First-principles data

1. CuPS [C222₁, #20]: DFT-r2SCAN unit cell volume 412.1 Å³, number of formula units Z 8
2. Ba3Ti2SnO9 [Cmmm]: DFT-PBEsol unit cell volume (30 atoms) 392.5 Å³, volume per atom 13.08 Å³
3. WRe3O12 [Pmm2]: rVV10 volume of the unit cell (Z = 1) 202.3 Å³
4. CuBSSe [Cc]: DFT-r2SCAN volume of the unit cell (Z = 4) 246.6 Å³
5. BaGa₂Si₂O₈ [C2/c, #15]: PBE+D3 cell volume V 1552 Å³, number of atoms in the cell 104
6. Cs2Li2As [I4/mmm]: rev-vdW-DF2 conventional cell volume (10 atoms) 470.7 Å³
7. wurtzite InP [P63mc]: DFT (LDA) volume of the conventional unit cell 98.69 Å³, number of formula units Z 2, volume per atom 24.67 Å³
8. Nb₆GeSb [Pm3̄, #200]: OFR2 volume of the unit cell (8 atoms) 139.6 Å³, volume per atom 17.45 Å³
9. Mg₃H₄Se₅ [P3̄m1, #164]: DFT (LDA) unit cell volume (12 atoms) 208.9 Å³
10. NaPSeTe [P3m1, #156]: DFT-PBEsol volume of the unit cell (4 atoms) 123.6 Å³
11. Ba₁₁Bi₄Te₅ (barium bismuth telluride) [Cc, #9]: r2SCAN+rVV10 unit cell volume (80 atoms) 3436 Å³
12. intermetallic MgRh₂ [P6₃/mmc, #194]: PET-OMAD-S (machine-learned potential) volume of the conventional unit cell 186.0 Å³, number of formula units Z 4